r2SCAN predicts that Ge2 P1 Si9 Zr6 in P1̄, no. 2 has a conventional cell volume of 617.8 Å³, a number of atoms in the cell of 36 and a volume per atom of 17.16 Å³. SevenNet-l3i5 (machine-learned potential) predicts that Li1 O2 Rh1 in R3̄m, no. 166 has a conventional cell volume (hexagonal axes, 12 atoms) of 143.9 Å³ and a volume per atom of 11.99 Å³. LAK predicts that A15 Mo₃Ge in Pm3̄n, no. 223 has a conventional cell volume (Z = 2) of 125.0 Å³ and a volume per atom of 15.62 Å³. HSE06+D3 gives 1T-hafnium ditelluride a conventional cell volume of 84.48 Å³ and a number of formula units Z of 1. r2SCAN gives Au4 Cu3 Mg1 in I4/mmm, no. 139 a conventional cell volume of 242.6 Å³, a number of atoms in the cell of 16 and a volume per atom of 15.16 Å³. r2SCAN predicts that SrNiCuGe in P63mc has a conventional cell volume (8 atoms) of 157.4 Å³. HSE06 predicts that RbPbRhF6 in F-43m has a conventional cell volume of 549.1 Å³ and a number of formula units Z of 4. r2SCAN gives Au3 Rb4 Sb2 in P3̄m1, no. 164 a conventional cell volume (9 atoms) of 338.8 Å³. r2SCAN predicts that B3 C3 Lu1 in P6̄2m, no. 189 has a conventional cell volume (7 atoms) of 76.44 Å³ and a volume per atom of 10.92 Å³. r2SCAN gives Ag1 Au1 Cu2 in I4̄m2, no. 119 a conventional cell volume (Z = 2) of 116.2 Å³ and a volume per atom of 14.52 Å³. PBEsol predicts that Ta3TiC4 in Pm-3m has a conventional cell volume (Z = 1) of 85.68 Å³. r2SCAN predicts that Cs1 O8 P3 in P1, no. 1 has a conventional cell volume of 217.9 Å³ and a number of formula units Z of 1. rev-vdW-DF2 gives Cd1 O2 Sn1 in P4mm, no. 99 a conventional cell volume (4 atoms) of 69.65 Å³. SevenNet-0 (machine-learned potential) gives Au3 Cu2 in Immm, no. 71 (remark: doubtful: it relaxed to a cell whose proportions differ from the given one's by over 8%) a conventional cell volume (Z = 2) of 157.2 Å³. PET-OMAD-S (machine-learned potential) predicts that RuPt in P4/mmm has a conventional cell volume (2 atoms) of 28.23 Å³. r²SCAN+rVV10 predicts that Cu3 O5 Sn1 in P1, no. 1 has a conventional cell volume (9 atoms) of 100.2 Å³.